According to r2SCAN with spin–orbit coupling, conduction electrons in BeZnSn₂As₄ [I4̄2m] (remark: The undoped crystal's own electrons and holes change the coefficient by 10 μV/K or more up to 10¹⁸ per cm³ at 600 K and up to 10¹⁹ at 900 K, and the second set's often at heavier doping and lower temperature too. Those values hang on the gap, and on giving electrons and holes the same relaxation time. r2SCAN usually makes a gap too narrow. HSE06 gives these bands a gap of 0.73 eV) has a Seebeck coefficient at 300 K (doping 1e+18 per cm³) of -304 μV/K, a Seebeck coefficient at 300 K (doping 1e+19 per cm³) of -131 μV/K and a Seebeck coefficient at 300 K (doping 1e+20 per cm³) of -45 μV/K.
According to DFT (r2SCAN), LaNi₂Si₂ [I4/mmm] has a states at the Fermi level per eV per atom of its element (La 5d) of 0.78, a states at the Fermi level per eV per atom of its element (La 4f) of 0.067, a states at the Fermi level per eV per atom of its element (Ni 3d) of 0.82 and a states at the Fermi level per eV per atom of its element (Si 3p) of 0.41.
At the DFT-PBEsol level, BaHfPb₂O₆ [P4mm] shows a mean electron effective mass of 0.21 m_e.
According to r2SCAN with spin–orbit coupling, conduction electrons in half-Heusler CaAuBi (remark: The undoped crystal's own electrons and holes change the coefficient by 10 μV/K or more up to 10²⁰ per cm³ at 300 K, up to 10²⁰ at 600 K and up to 10²¹ at 900 K, and the second set's often at heavier doping and lower temperature too. Those values hang on the overlap, and on giving electrons and holes the same relaxation time. r2SCAN can close a real gap. HSE06 gives these bands no gap) has a Seebeck coefficient at 300 K (doping 1e+18 per cm³) of -33 μV/K, a Seebeck coefficient at 300 K (doping 1e+19 per cm³) of -33 μV/K, a Seebeck coefficient at 300 K (doping 1e+20 per cm³) of -30 μV/K and a Seebeck coefficient at 300 K (doping 1e+21 per cm³) of -17 μV/K.
At the DFT (r2SCAN) level, Na₄Ga₃Ge₃O₁₂(BH₄) sodalite shows an energy above hull of 78 meV/atom, a cohesive energy of 4.40 eV/atom and a density of 3.20 g/cm³.
According to r2SCAN with HSE06 band edges, Na on Ba's site in NaBa4Sb3O12 [Im-3m] (in the growth that favours it most) (remark: further charges may be stable) has a formation energy with Fermi level at valence band top (charge +1) of 2.57 eV, a formation energy with Fermi level at valence band top (charge 0) of 2.26 eV and a formation energy with Fermi level at valence band top (charge -1) of 3.06 eV.
According to DFT (r2SCAN), Cs₂RbK₂ReO₆ [C2/m] has a quadrupole coupling size (Rb) of 54.0 MHz, a highest NQR line (Rb) of 27.7 MHz, a field gradient Vzz (K) of 4.10 ×10²¹ V/m², a field gradient's asymmetry (K) of 0.01, a quadrupole coupling size (K) of 5.98 MHz and a highest NQR line (K) of 2.99 MHz.
According to DFT (r2SCAN), ThAl₄Si₂(150) [Cmmm] has a surface energy of 1.02 J/m2.